SrSe(100)/Ca$_4$Al$_6$O$_{13}$(100) was studied in r2SCAN+rVV10 with HSE06 band edges, where its valence band offset ΔE$_v$ (positive if lower in the substrate) equals 2.28 eV and its conduction band offset ΔE$_c$ (positive if lower in the substrate) equals -0.377 eV.
P-4m2 Ga2AsP(001) [zincblende (100)] on I-42d ZnGeP2(100), fit 4 was studied in r2SCAN+rVV10 with dielectric-dependent hybrid r2SCAN band edges (remark: not checked against measurements), where its valence band offset ΔE$_v$ (positive if lower in the substrate) equals 0.15 eV and its conduction band offset ΔE$_c$ (positive if lower in the substrate) equals 0.12 eV.
Within r2SCAN+rVV10 with HSE06 band edges, F-43m BeS(110) on Pnma Sr2Si(100) is found to have a valence band offset ΔE$_v$ (positive if lower in the substrate) of -3.23 eV and a conduction band offset ΔE$_c$ (positive if lower in the substrate) of 0.0527 eV.
Fd-3m ZnGa2O4(111) on Pn-3m Cu2O(111), fit 2 was studied in r2SCAN+rVV10 with HSE06 band edges, where its valence band offset ΔE$_v$ (positive if lower in the substrate) equals -1.57 eV and its conduction band offset ΔE$_c$ (positive if lower in the substrate) equals 0.901 eV.
F-43m GaP(110) on Fd-3m Si(110), fit 2 was studied in r2SCAN+rVV10 with HSE06 band edges, where its valence band offset ΔE$_v$ (positive if lower in the substrate) equals -0.419 eV and its conduction band offset ΔE$_c$ (positive if lower in the substrate) equals 0.678 eV. In the lab, the interface of GaP with Si shows a conduction band offset of 0.1 eV (in size, film, (111) face, MBE-grown Si/GaP(111) heterojunction, C-V profiling). In the lab, the interface of Si with GaP shows a valence band offset of 0.8 eV (in size, photoemission).
Zn$_2$SnO$_4$(101) [spinel (111)]/K$_3$Bi(0001) was studied in r2SCAN+rVV10 with HSE06 band edges, where its valence band offset ΔE$_v$ (positive if lower in the substrate) equals -2.70 eV.
Pmc21 AlGaN2(100) [wurtzite (11-20)] on F-43m BN(110) was studied in r2SCAN+rVV10 with HSE06 band edges, where its valence band offset ΔE$_v$ (positive if lower in the substrate) equals 0.27 eV and its conduction band offset ΔE$_c$ (positive if lower in the substrate) equals -1.13 eV.
BaMg$_2$As$_2$(0001)/MgAl$_2$C$_2$(0001) was studied in r2SCAN+rVV10 with HSE06 band edges, where its valence band offset ΔE$_v$ (positive if lower in the substrate) equals -0.162 eV and its conduction band offset ΔE$_c$ (positive if lower in the substrate) equals -1.11 eV.
PbClF(001)/LaSF(001), fit 2 was studied in r2SCAN+rVV10 with HSE06 band edges, where its valence band offset ΔE$_v$ (positive if lower in the substrate) equals -1.40 eV and its conduction band offset ΔE$_c$ (positive if lower in the substrate) equals 0.529 eV.
Within r2SCAN+rVV10 with HSE06 band edges, AgScSe$_2$(10$\bar{1}$0)/Na$_2$Se(110) is found to have a valence band offset ΔE$_v$ (positive if lower in the substrate) of 1.27 eV and a conduction band offset ΔE$_c$ (positive if lower in the substrate) of -0.33 eV.
KHoS$_2$(10$\bar{1}$4)/PbSe(110) was studied in r2SCAN+rVV10 with HSE06 band edges (remark: 4f levels left out), where its valence band offset ΔE$_v$ (positive if lower in the substrate) equals -1.27 eV.
Within r2SCAN+rVV10 with HSE06 band edges, BaZrO$_3$(100)/InGaAs$_2$(001) [zincblende (100)], fit 3 is found to have a valence band offset ΔE$_v$ (positive if lower in the substrate) of -2.64 eV and a conduction band offset ΔE$_c$ (positive if lower in the substrate) of 1.48 eV.